| Crystal | Space group | Case | Functional | Result |
|---|---|---|---|---|
| NbTi₂Si₂C₅ | P3m1 | antimony substitutional on silicon (site 1 of 2), substituted fraction x = 1/8 | DFT (r2SCAN) | DOS near EF (about ±0.4 eV) 0.329 states/eV per atom |
| Cu2MnSiSe4 | Pmn21 | (120) surface, ending in CuSe over MnSe and Se | DFT (r2SCAN) | Δz of surface Cu (positive away from the slab center) -0.67 Å; Δz of surface Se (positive away from the slab center) -0.03 Å |
| Zr₃NiO | Cmcm | (010) biaxial strain, ε = -0.75% | r2SCAN+rVV10 | calculated energy gap 0.0 eV |
| Ca2NiCoN2 | Pmmm | - | DFT (r2SCAN) | energy above the convex hull 0.0 meV per atom; E_coh 4.59 eV/atom; mass per unit volume 4.23 g/cm3 |